Simulation summary

According to DFT (r2SCAN), Ga5CrY in P4/mmm, tetragonal has an elastic constant (C11) of 147 GPa, an elastic constant (C12) of 13.4 GPa, an elastic constant (C13) of 57.4 GPa, an elastic constant (C33) of 139 GPa, an elastic constant (C44) of 59.8 GPa and an elastic constant (C66) of 34.6 GPa.

At the DFT (PBEsol) level, NbTaK2O6 in Imm2, orthorhombic (-1% equibiaxial strain in (010)) shows a lowest optical phonon at the zone centre (negative if imaginary) of -141.4 cm⁻¹ and a long-wavelength refractive index (mean over directions) of 2.429. In the lab, KTa0.5Nb0.5O3 (alloy) shows a refractive index of 2.275 (film, at 488 nm).

According to a dielectric-dependent hybrid+SOC, the β-Al1.25In0.25Ga0.5O3–β-AlGaO3 heterointerface, (−201) orientation, at the in-plane lattice constant of β-Al1.25In0.25Ga0.5O3 (remark: this method failed a lab check: barrier for holes) has a hole barrier from the first layer into the second of 0.127 eV.

At the DFT (r2SCAN) level, Ru5Nb2B2Sb in P4/mbm, tetragonal shows a plasma frequency of 2.72 eV, a rms Fermi velocity of 4.44 ×10⁵ m/s, a resistivity times mean free path of 31.2 ×10⁻¹⁶ Ω m², a lowest plasma frequency of 1.18 eV, a highest plasma frequency of 4.40 eV and a resistivity times mean free path along best axis of 12.6 ×10⁻¹⁶ Ω m².

At the G0W0+BSE level, CdSrAg2Cl6 in R3, rhombohedral shows a binding energy of the lowest direct exciton of 0.635 eV and a refractive index at 589 nm with excitons of 1.843.

At the r2SCAN+U and HSE06 level, ZnCrTi(PO4)3 in R3c shows a largest shear thickness coupling k2 of 0.1 %, a largest clamped film e31f of 0.10 C/m² and a largest harvesting figure of 0.1 GPa.

At the DFT (r2SCAN) level, AlV in Pmma, orthorhombic shows a colour CIELAB (L*) of 77, a colour CIELAB (a*) of 1, a colour CIELAB (b*) of 0.00 and a colour CIELAB (C*) of 1.

According to r2SCAN+rVV10 with HSE06 band edges, the Sc2O2S (0001) (P63/mmc)/Li3TaO4 (001) (C2/c) heterojunction has a valence offset (film less substrate) of 1.83 eV and a conduction offset (film less substrate) of -1.09 eV.

According to DFT (r2SCAN), IrMg2Ge2 in C2/m, monoclinic has a mean Bader charge (Mg) of 1.61 e, a mean Bader charge (Ir) of -1.93 e and a mean Bader charge (Ge) of -0.64 e.

At the DFT (r2SCAN) level, HfNbNiSi2 in C2/m shows a shear modulus of 108 GPa, a Young's modulus of 273 GPa, a Poisson ratio of 0.26, a density of 8.67 g/cm³, a hydrostatic bulk modulus of 193 GPa and a universal anisotropy index of 0.19.

According to DFT (r2SCAN), Cu12Y in I4/mmm, tetragonal has a plasma frequency of 5.07 eV, a rms Fermi velocity of 5.96 ×10⁵ m/s, a resistivity times mean free path of 12.5 ×10⁻¹⁶ Ω m², a lowest plasma frequency of 4.15 eV, a highest plasma frequency of 5.47 eV and a resistivity times mean free path along best axis of 11.2 ×10⁻¹⁶ Ω m².

At the MACE-MPA-0 (machine-learned potential) level, Cd2Ni3Pd3 in Pmmm, orthorhombic shows a formation energy of -0.04 eV/atom.

According to r2SCAN+rVV10 shifted to the HSE06 gap, AlSr3Na3P4 in P63mc, hexagonal has a computed onset above band gap of 0.21 eV, an onset of direct absorption at 10 per μm of 2.85 eV, a direct absorption at 589 nm of 1.9 per μm and an efficiency of an ideal solar cell 0.5 μm thick by direct absorption of 21.3 %.

At the DFT (r2SCAN) level, PdK2S2 in Immm, orthorhombic (for T = 600 K) shows a median free path (heat carriers) of 6.5 nm, a median speed (heat carriers) of 2.4 km/s and a median lifetime (heat carriers) of 2.4 ps.

At the hybrid DFT (HSE06) level, MoTaCa2O6 in C2/m, monoclinic shows an electronic permittivity of 4.82, a refractive index of 2.19, a birefringence of 0.041, a reflectance below the gap of 0.140 and an electronic polarisability of 16.6 Å³ per formula unit.

According to r2SCAN+rVV10, Au2CaGeSe4 in I222, orthorhombic has a computed least direct gap with spin-orbit coupling of 1.09 eV.

At the r2SCAN+U level, ErCrO4 in I4122 shows a mean Bader charge (Er) of 2.27 e, a mean Bader charge (Cr) of 2.11 e and a mean Bader charge (O) of -1.10 e.

At the DFT (r2SCAN) level, a disordered solid solution of Sr(GdxY1−x)2O4 (x = 0.125) in Pnma, orthorhombic shows a mean sizes of spin moments in atomic spheres (Gd) of 6.83 μB.

According to hybrid DFT (HSE06), Cu5La5O13 in P4/m, tetragonal has a computed band gap of 0.63 eV.

At the DFT (r2SCAN) level, Cu2ZrTe2S in C2/m shows a rms displacement along one axis at 0 K (Cu) of 0.050 Å, a rms displacement along one axis at 0 K (Zr) of 0.039 Å, a rms displacement along one axis at 0 K (Te) of 0.038 Å and a rms displacement along one axis at 0 K (S) of 0.051 Å.

At the r2SCAN+rVV10 level, C10H10Cl2HgN6O2 in P-1, triclinic shows an energy above hull of 217 meV/atom, a cohesive energy of 4.70 eV/atom, a density of 2.59 g/cm³ and a formation energy with spin-orbit coupling of -0.242 eV/atom.

According to r2SCAN+rVV10, I41/amd Sn(101) on P6/mmm BaAg5(10-10) has a work of separation of 1.35 J/m², a shortest distance across of 2.84 Å and a contact potential of 1.25 eV.

According to DFT (r2SCAN), the (10-13) surface of Sc2Hf3N4 in P-3m1 (ending in HfN over ScN) has a tensile surface stress averaged over directions of 2.6 N/m.

At the DFT (r2SCAN) level, HfCu2TeSe2 in C2/m, monoclinic shows a volume of 23.1 Å³/atom.